DFT results

compound, space group, functional, remark, result
CaPtP, Pmc2_1, HSE06 with spin–orbit coupling, -, "σ/τ (undoped, 300 K) 1.7 ×10¹⁸ per Ω m s; σ/τ (undoped, 600 K) 3.7 ×10¹⁸ per Ω m s; σ/τ (undoped, 900 K) 6.2 ×10¹⁸ per Ω m s"
SrSnOTe, Pnma, HSE06 with spin–orbit coupling, -, "σ/τ (undoped, 900 K) 0.0012 ×10¹⁸ per Ω m s"
Be2SnGeAs4, I-4, HSE06 with spin–orbit coupling, -, a-axis electrical conductivity per relaxation time σ/τ of the undoped material at 600 K 4.7e-05 ×10¹⁸ per Ω m s; a-axis electrical conductivity per relaxation time σ/τ of the undoped material at 900 K 0.0049 ×10¹⁸ per Ω m s; ratio of c-axis electrical conductivity to relaxation time at 600 K without doping 2.6e-05 ×10¹⁸ per Ω m s; ratio of c-axis electrical conductivity to relaxation time at 900 K without doping 0.0030 ×10¹⁸ per Ω m s
Y3Pd2Si3, Cmcm, HSE06 with spin–orbit coupling, -, ratio of c-axis electrical conductivity to relaxation time at 300 K without doping 49 ×10¹⁸ per Ω m s; ratio of c-axis electrical conductivity to relaxation time at 600 K without doping 50 ×10¹⁸ per Ω m s; ratio of c-axis electrical conductivity to relaxation time at 900 K without doping 51 ×10¹⁸ per Ω m s
half-Heusler YNiBi, F-43m, r²SCAN with spin–orbit coupling, "The undoped crystal's own electrons and holes change the coefficient by 10 μV/K or more up to 10¹⁸ per cm³ at 300 K, up to 10¹⁹ at 600 K and up to 10²⁰ at 900 K, and the second set's often at heavier doping and lower temperature too. Those values, of which some even have their sign reversed, hang on the gap, and on giving electrons and holes the same relaxation time. HSE06 gives these bands a gap of 0.17 eV", "σ/τ (undoped, 300 K) 0.064 ×10¹⁸ per Ω m s; σ/τ (undoped, 600 K) 1.3 ×10¹⁸ per Ω m s; σ/τ (undoped, 900 K) 4.4 ×10¹⁸ per Ω m s"
Sr2SnTe3, Immm, r²SCAN with spin–orbit coupling, "The undoped crystal's own electrons and holes change the coefficient by 10 μV/K or more up to 10¹⁸ per cm³ at 900 K, and the second set's often at heavier doping and lower temperature too. Those values hang on the gap, and on giving electrons and holes the same relaxation time. r2SCAN usually makes a gap too narrow. HSE06 gives these bands a gap of 1.56 eV", "σ/τ (undoped, 900 K) 0.012 ×10¹⁸ per Ω m s"
Au2SeS, Cm, r²SCAN with spin–orbit coupling, "The undoped crystal's own electrons and holes change the coefficient by 10 μV/K or more up to 10¹⁸ per cm³ at 300 K, up to 10¹⁹ at 600 K and up to 10²⁰ at 900 K, and the second set's often at heavier doping and lower temperature too. Those values, of which some even have their sign reversed, hang on the gap, and on giving electrons and holes the same relaxation time. r2SCAN usually makes a gap too narrow. HSE06 gives these bands a gap of 0.55 eV", "σ3/τ (undoped, 300 K) 0.0091 ×10¹⁸ per Ω m s; σ3/τ (undoped, 600 K) 0.29 ×10¹⁸ per Ω m s; σ3/τ (undoped, 900 K) 1.2 ×10¹⁸ per Ω m s"
NaAuSe2, P21/c, r²SCAN with spin–orbit coupling, "The undoped crystal's own electrons and holes change the coefficient by 10 μV/K or more up to 10¹⁹ per cm³ at 900 K, and the second set's often at heavier doping and lower temperature too. Those values hang on the gap, and on giving electrons and holes the same relaxation time. r2SCAN usually makes a gap too narrow. HSE06 gives these bands a gap of 1.56 eV", "σ/τ (undoped, 600 K) 0.00030 ×10¹⁸ per Ω m s; σ/τ (undoped, 900 K) 0.018 ×10¹⁸ per Ω m s"
ordered CuIn0.5Al0.5S2, I-42m, HSE06 with spin–orbit coupling, -, "σ/τ (undoped, 900 K) 0.00012 ×10¹⁸ per Ω m s"
ErAlGe, Cmcm, r²SCAN with spin–orbit coupling, "The undoped crystal's own electrons and holes change the coefficient by 10 μV/K or more up to 10²¹ per cm³ at 300 K, up to 10²¹ at 600 K and up to 10²¹ at 900 K, and the second set's often at heavier doping and lower temperature too. Those values hang on the overlap, and on giving electrons and holes the same relaxation time. r2SCAN can close a real gap", "σ/τ (undoped, 300 K) 360 ×10¹⁸ per Ω m s; σ/τ (undoped, 600 K) 360 ×10¹⁸ per Ω m s; σ/τ (undoped, 900 K) 360 ×10¹⁸ per Ω m s"
RhAsP, P2_1/c, r²SCAN with spin–orbit coupling, "The undoped crystal's own electrons and holes change the coefficient by 10 μV/K or more up to 10¹⁸ per cm³ at 600 K and up to 10¹⁹ at 900 K, and the second set's often at heavier doping and lower temperature too. Those values hang on the gap, and on giving electrons and holes the same relaxation time. r2SCAN usually makes a gap too narrow. HSE06 gives these bands a gap of 0.87 eV", electrical conductivity per relaxation time σ/τ of the undoped material in its most conductive direction at 300 K 6.2e-05 ×10¹⁸ per Ω m s; electrical conductivity per relaxation time σ/τ of the undoped material in its most conductive direction at 600 K 0.070 ×10¹⁸ per Ω m s; electrical conductivity per relaxation time σ/τ of the undoped material in its most conductive direction at 900 K 0.89 ×10¹⁸ per Ω m s; undoped electrical conductivity over relaxation time along the second principal axis at 300 K 5.1e-05 ×10¹⁸ per Ω m s; undoped electrical conductivity over relaxation time along the second principal axis at 600 K 0.059 ×10¹⁸ per Ω m s; undoped electrical conductivity over relaxation time along the second principal axis at 900 K 0.75 ×10¹⁸ per Ω m s
GeAsSe, Pnna, r²SCAN with spin–orbit coupling, -, "a-axis electrical conductivity per relaxation time σ/τ of the undoped material at 900 K 0.00026 ×10¹⁸ per Ω m s; conductivity-to-relaxation-time ratio (undoped, b direction, 900 K) 0.00024 ×10¹⁸ per Ω m s; ratio of c-axis electrical conductivity to relaxation time at 900 K without doping 0.00026 ×10¹⁸ per Ω m s"
BiMgO3, P2_1/c, r²SCAN with spin–orbit coupling, -, "electrical conductivity per relaxation time σ/τ of the undoped material in its most conductive direction at 900 K 0.0011 ×10¹⁸ per Ω m s; undoped electrical conductivity over relaxation time along the second principal axis at 900 K 0.00099 ×10¹⁸ per Ω m s; σ3/τ (undoped, 900 K) 0.00019 ×10¹⁸ per Ω m s"
RuAsP, Pmn2_1, r²SCAN with spin–orbit coupling, "The undoped crystal's own electrons and holes change the coefficient by 10 μV/K or more up to 10¹⁸ per cm³ at 600 K and up to 10¹⁹ at 900 K, and the second set's often at heavier doping and lower temperature too. Those values hang on the gap, and on giving electrons and holes the same relaxation time. r2SCAN usually makes a gap too narrow. HSE06 gives these bands a gap of 0.98 eV", "a-axis electrical conductivity per relaxation time σ/τ of the undoped material at 300 K 3.6e-05 ×10¹⁸ per Ω m s; a-axis electrical conductivity per relaxation time σ/τ of the undoped material at 600 K 0.033 ×10¹⁸ per Ω m s; a-axis electrical conductivity per relaxation time σ/τ of the undoped material at 900 K 0.45 ×10¹⁸ per Ω m s; conductivity-to-relaxation-time ratio (undoped, b direction, 300 K) 3.8e-05 ×10¹⁸ per Ω m s; conductivity-to-relaxation-time ratio (undoped, b direction, 600 K) 0.037 ×10¹⁸ per Ω m s; conductivity-to-relaxation-time ratio (undoped, b direction, 900 K) 0.49 ×10¹⁸ per Ω m s"
Ba2SnSbP, P2_1/m, HSE06 with spin–orbit coupling, -, electrical conductivity per relaxation time σ/τ of the undoped material in its most conductive direction at 300 K 0.049 ×10¹⁸ per Ω m s; electrical conductivity per relaxation time σ/τ of the undoped material in its most conductive direction at 600 K 1.1 ×10¹⁸ per Ω m s; electrical conductivity per relaxation time σ/τ of the undoped material in its most conductive direction at 900 K 3.6 ×10¹⁸ per Ω m s; undoped electrical conductivity over relaxation time along the second principal axis at 300 K 0.018 ×10¹⁸ per Ω m s; undoped electrical conductivity over relaxation time along the second principal axis at 600 K 0.39 ×10¹⁸ per Ω m s; undoped electrical conductivity over relaxation time along the second principal axis at 900 K 1.3 ×10¹⁸ per Ω m s
Ag3Cu3P2S8, P1, r²SCAN with spin–orbit coupling, -, "electrical conductivity per relaxation time σ/τ of the undoped material in its most conductive direction at 900 K 0.00070 ×10¹⁸ per Ω m s; undoped electrical conductivity over relaxation time along the second principal axis at 900 K 0.00049 ×10¹⁸ per Ω m s; σ3/τ (undoped, 900 K) 0.00046 ×10¹⁸ per Ω m s"
CaMg2Bi2, P-3m1, r²SCAN with spin–orbit coupling, "The undoped crystal's own electrons and holes change the coefficient by 10 μV/K or more up to 10¹⁸ per cm³ at 600 K and up to 10¹⁹ at 900 K, and the second set's often at heavier doping and lower temperature too. Those values hang on the gap, and on giving electrons and holes the same relaxation time. r2SCAN usually makes a gap too narrow. HSE06 gives these bands a gap of 0.51 eV", "σ/τ (undoped, 300 K) 0.00012 ×10¹⁸ per Ω m s; σ/τ (undoped, 600 K) 0.045 ×10¹⁸ per Ω m s; σ/τ (undoped, 900 K) 0.44 ×10¹⁸ per Ω m s"
ordered CuIn0.5Ga0.5O2, P-3m1, r²SCAN with spin–orbit coupling, "The undoped crystal's own electrons and holes change the coefficient by 10 μV/K or more up to 10¹⁸ per cm³ at 600 K and up to 10¹⁹ at 900 K, and the second set's often at heavier doping and lower temperature too. Those values, of which some even have their sign reversed, hang on the gap, and on giving electrons and holes the same relaxation time. r2SCAN usually makes a gap too narrow. HSE06 gives these bands a gap of 1.86 eV", "σ/τ (undoped, 600 K) 0.0076 ×10¹⁸ per Ω m s; σ/τ (undoped, 900 K) 0.16 ×10¹⁸ per Ω m s"
ordered Hg0.25Cd0.75S, Pmn2_1, r²SCAN with spin–orbit coupling, -, "σ/τ (undoped, 900 K) 0.0050 ×10¹⁸ per Ω m s"
MgAuO2, Cmmm, HSE06 with spin–orbit coupling, -, ratio of c-axis electrical conductivity to relaxation time at 300 K without doping 0.0069 ×10¹⁸ per Ω m s; ratio of c-axis electrical conductivity to relaxation time at 600 K without doping 0.65 ×10¹⁸ per Ω m s; ratio of c-axis electrical conductivity to relaxation time at 900 K without doping 3.5 ×10¹⁸ per Ω m s
orthorhombic bismuth triselenide, -, r²SCAN with spin–orbit coupling, "The undoped crystal's own electrons and holes change the coefficient by 10 μV/K or more up to 10¹⁸ per cm³ at 600 K and up to 10¹⁹ at 900 K, and the second set's often at heavier doping and lower temperature too. Those values, of which some even have their sign reversed, hang on the gap, and on giving electrons and holes the same relaxation time. r2SCAN usually makes a gap too narrow. HSE06 gives these bands a gap of 0.99 eV", "σ/τ (undoped, 600 K) 0.0049 ×10¹⁸ per Ω m s; σ/τ (undoped, 900 K) 0.098 ×10¹⁸ per Ω m s"
CoAsS, Pca21, r²SCAN with spin–orbit coupling, "The undoped crystal's own electrons and holes change the coefficient by 10 μV/K or more up to 10¹⁸ per cm³ at 900 K, and the second set's often at heavier doping and lower temperature too. Those values hang on the gap, and on giving electrons and holes the same relaxation time. r2SCAN usually makes a gap too narrow. HSE06 gives these bands a gap of 1.73 eV", "a-axis electrical conductivity per relaxation time σ/τ of the undoped material at 600 K 0.00055 ×10¹⁸ per Ω m s; a-axis electrical conductivity per relaxation time σ/τ of the undoped material at 900 K 0.033 ×10¹⁸ per Ω m s; conductivity-to-relaxation-time ratio (undoped, b direction, 600 K) 0.00056 ×10¹⁸ per Ω m s; conductivity-to-relaxation-time ratio (undoped, b direction, 900 K) 0.033 ×10¹⁸ per Ω m s; ratio of c-axis electrical conductivity to relaxation time at 600 K without doping 0.00050 ×10¹⁸ per Ω m s; ratio of c-axis electrical conductivity to relaxation time at 900 K without doping 0.031 ×10¹⁸ per Ω m s"
PbHfS3, Pnma, r²SCAN with spin–orbit coupling, -, "a-axis electrical conductivity per relaxation time σ/τ of the undoped material at 900 K 0.00052 ×10¹⁸ per Ω m s; conductivity-to-relaxation-time ratio (undoped, b direction, 900 K) 0.00074 ×10¹⁸ per Ω m s; ratio of c-axis electrical conductivity to relaxation time at 900 K without doping 5.5e-05 ×10¹⁸ per Ω m s"
Pt3Ge, I4/mcm, HSE06 with spin–orbit coupling, -, a-axis electrical conductivity per relaxation time σ/τ of the undoped material at 300 K 26 ×10¹⁸ per Ω m s; a-axis electrical conductivity per relaxation time σ/τ of the undoped material at 600 K 36 ×10¹⁸ per Ω m s; a-axis electrical conductivity per relaxation time σ/τ of the undoped material at 900 K 49 ×10¹⁸ per Ω m s; ratio of c-axis electrical conductivity to relaxation time at 300 K without doping 35 ×10¹⁸ per Ω m s; ratio of c-axis electrical conductivity to relaxation time at 600 K without doping 43 ×10¹⁸ per Ω m s; ratio of c-axis electrical conductivity to relaxation time at 900 K without doping 52 ×10¹⁸ per Ω m s
YAgTe2, P-421m, HSE06 with spin–orbit coupling, -, a-axis electrical conductivity per relaxation time σ/τ of the undoped material at 900 K 0.0011 ×10¹⁸ per Ω m s; ratio of c-axis electrical conductivity to relaxation time at 900 K without doping 0.0017 ×10¹⁸ per Ω m s
ordered W0.5Mo0.5Se2, Cmm2, r²SCAN with spin–orbit coupling, "The undoped crystal's own electrons and holes change the coefficient by 10 μV/K or more up to 10¹⁸ per cm³ at 900 K, and the second set's often at heavier doping and lower temperature too. Those values hang on the gap, and on giving electrons and holes the same relaxation time. r2SCAN usually makes a gap too narrow. HSE06 gives these bands a gap of 1.43 eV", "σ/τ (undoped, 600 K) 0.00023 ×10¹⁸ per Ω m s; σ/τ (undoped, 900 K) 0.014 ×10¹⁸ per Ω m s"
Ba2AgSi3, Fddd, r²SCAN with spin–orbit coupling, "The undoped crystal's own electrons and holes change the coefficient by 10 μV/K or more up to 10¹⁹ per cm³ at 300 K, up to 10²⁰ at 600 K and up to 10²¹ at 900 K, and the second set's often at heavier doping and lower temperature too. Those values, of which some even have their sign reversed, hang on the gap, and on giving electrons and holes the same relaxation time. r2SCAN usually makes a gap too narrow", ratio of c-axis electrical conductivity to relaxation time at 300 K without doping 0.52 ×10¹⁸ per Ω m s; ratio of c-axis electrical conductivity to relaxation time at 600 K without doping 2.4 ×10¹⁸ per Ω m s; ratio of c-axis electrical conductivity to relaxation time at 900 K without doping 4.4 ×10¹⁸ per Ω m s
ordered ZnSn0.5Ge0.5P2, I-4, HSE06 with spin–orbit coupling, -, "σ/τ (undoped, 900 K) 0.00011 ×10¹⁸ per Ω m s"
silicon monoselenide (SiSe), Cmc2_1, r²SCAN with spin–orbit coupling, "The undoped crystal's own electrons and holes change the coefficient by 10 μV/K or more up to 10¹⁸ per cm³ at 600 K and up to 10¹⁹ at 900 K, and the second set's often at heavier doping and lower temperature too. Those values, of which some even have their sign reversed, hang on the gap, and on giving electrons and holes the same relaxation time. r2SCAN usually makes a gap too narrow. HSE06 gives these bands a gap of 1.01 eV", "a-axis electrical conductivity per relaxation time σ/τ of the undoped material at 300 K 8.2e-06 ×10¹⁸ per Ω m s; a-axis electrical conductivity per relaxation time σ/τ of the undoped material at 600 K 0.0096 ×10¹⁸ per Ω m s; a-axis electrical conductivity per relaxation time σ/τ of the undoped material at 900 K 0.13 ×10¹⁸ per Ω m s; conductivity-to-relaxation-time ratio (undoped, b direction, 300 K) 6.3e-06 ×10¹⁸ per Ω m s; conductivity-to-relaxation-time ratio (undoped, b direction, 600 K) 0.0061 ×10¹⁸ per Ω m s; conductivity-to-relaxation-time ratio (undoped, b direction, 900 K) 0.073 ×10¹⁸ per Ω m s"
CaAl2Te4, P4/nbm, r²SCAN with spin–orbit coupling, -, "σ/τ (undoped, 900 K) 0.00039 ×10¹⁸ per Ω m s"
ScPtP, Pnma, HSE06 with spin–orbit coupling, -, ratio of c-axis electrical conductivity to relaxation time at 300 K without doping 21 ×10¹⁸ per Ω m s; ratio of c-axis electrical conductivity to relaxation time at 600 K without doping 22 ×10¹⁸ per Ω m s; ratio of c-axis electrical conductivity to relaxation time at 900 K without doping 24 ×10¹⁸ per Ω m s
CaCdPb, P-62m, r²SCAN with spin–orbit coupling, "The undoped crystal's own electrons and holes change the coefficient by 10 μV/K or more up to 10²⁰ per cm³ at 300 K, up to 10²¹ at 600 K and up to 10²¹ at 900 K, and the second set's often at heavier doping and lower temperature too. Those values, of which some even have their sign reversed, hang on the overlap, and on giving electrons and holes the same relaxation time. r2SCAN can close a real gap. HSE06 gives these bands no gap", "σ/τ (undoped, 300 K) 99 ×10¹⁸ per Ω m s; σ/τ (undoped, 600 K) 98 ×10¹⁸ per Ω m s; σ/τ (undoped, 900 K) 98 ×10¹⁸ per Ω m s"